| compound | space group | theory | remark | result |
|---|---|---|---|---|
| ScV2Ga4 | I4/mmm | HSE06 | - | volume of the unit cell 214.2 Å³; number of formula units Z 2 |
| TlCu(SeO4)(OH) | P21/m | r²SCAN+rVV10 | - | volume of the unit cell 238.3 Å³; number of atoms in the cell 18; volume per atom 13.24 Å³ |
| Hf12O23 | C2 | r2SCAN | - | volume of the unit cell 793.8 Å³; number of formula units Z 2 |
| Cu3PtZn | C2/c | HSE06 | - | volume of the unit cell 261.6 Å³; number of formula units Z 4; volume per atom 13.08 Å³ |
| ordered Sn0.25Ge0.125Si0.625 | Cm | LDA | - | volume of the unit cell 364.2 Å³; number of atoms in the cell 16 |
| KCaAs | P4/nmm | HSEsol | - | volume of the unit cell 195.7 Å³; number of atoms in the cell 6 |
| ZrCo5 | Cmmm | r2SCAN | doubtful | volume of the unit cell 148.7 Å³; number of atoms in the cell 12 |
| Zr3NiCu2 | Cmmm | r2SCAN | - | volume of the unit cell 203.8 Å³; number of formula units Z 2 |
| Zr15VO32 | P1 | r²SCAN+U | - | volume of the unit cell 563.0 Å³; number of formula units Z 1; volume per atom 11.73 Å³ |
| lutetium orthoniobate | P2/c | PBEsol | - | volume of the unit cell (12 atoms) 140.0 Å³ |
| LaCuGa | Imm2 | PET-OMat-S (machine-learned potential) | - | volume of the unit cell 259.9 Å³; number of formula units Z 4 |
| BaZnPb6 | P4/mmm | PBEsol | - | volume of the unit cell 258.6 Å³; number of atoms in the cell 8; volume per atom 32.33 Å³ |